PET-OMat-S (machine-learned potential) run on PbCl2-type barium dichloride finished: volume of the conventional unit cell (Z = 4) = 369.6 Å³, volume per atom = 30.80 Å³
DFT-r2SCAN run on Ga₂Zn₂BaN₄ (P4₂/m) finished: volume of the conventional unit cell (18 atoms) = 235.6 Å³
DFT-r2SCAN run on CuPtBa₆ (Amm2) finished: volume of the conventional unit cell (16 atoms) = 750.4 Å³
DFT-r2SCAN run on SnThK₂S₄ (P2/m) finished: volume of the conventional unit cell = 225.1 Å³, number of atoms in the cell = 8